[GGA-PBEsol] Ti3SnN2 [P63/mmc]: unit cell volume = 148.3 Å³, number of atoms in the cell = 12
[r2SCAN+rVV10] Ru2PtNiAl4 [P4/mmm]: volume of the conventional unit cell = 104.4 Å³, number of atoms in the cell = 8, volume per atom = 13.05 Å³
[r2SCAN+rVV10] NaBaInS3 [Cmcm]: volume of the unit cell = 564.7 Å³, number of formula units Z = 4
[GGA-PBE] BaNi8As4 [I4/m]: volume of the conventional unit cell (Z = 2) = 392.6 Å³
[HSE] MgCu2In [Fm-3m]: cell volume (Z = 4) = 255.0 Å³
[r2SCAN+D4] zeta-Fe2N-type vanadium hemicarbide: unit cell volume (Z = 4) = 128.6 Å³
[DFT-LDA] Bi2Te3 (bismuth(III) telluride) [R-3m]: volume of the conventional unit cell (hexagonal axes, 15 atoms) = 497.9 Å³
[HSE] CsOH (caesium hydroxide) [Pnna]: unit-cell volume (Z = 8) = 521.0 Å³
[DFT-LDA] Cd2SPo [I-42d]: volume of the unit cell = 462.8 Å³, number of formula units Z = 4
[r²SCAN] GdNiZn [Pnma]: cell volume V = 213.6 Å³, number of atoms in the cell = 12
[r²SCAN] Mg2BN2(N3) [R-3m]: cell volume V (hexagonal axes) = 282.5 Å³, number of atoms in the cell = 24
[GGA-PBEsol] RuVO3 [R-3]: unit-cell volume (hexagonal axes, Z = 6) = 297.0 Å³
[DFT-LDA] HfPtS2Se2 [P3m1]: conventional cell volume (Z = 1) = 121.5 Å³, volume per atom = 20.25 Å³
[rev-vdW-DF2] Sn3GeO4 [I4mm]: conventional cell volume = 272.8 Å³, number of atoms in the cell = 16, volume per atom = 17.05 Å³
[GGA-PBEsol] CuBO2 [P21/c]: unit cell volume = 177.6 Å³, number of formula units Z = 4
[PET-OMat-S (machine-learned potential)] ZnWO4 [P2/c]: conventional cell volume = 138.8 Å³, number of atoms in the cell = 12